PBEsol on HSE06 bands + SOC predicts that holes in CdAs2 in No. 98 (remark: Along at least one direction, the mobility isn't converged; The power factor isn't converged with the carriers' mesh of wavevectors) has a transport effective mass along the a axis at 300 K of 0.72 m0 and a m*_cond (∥ c, 300 K) of 0.39 m0.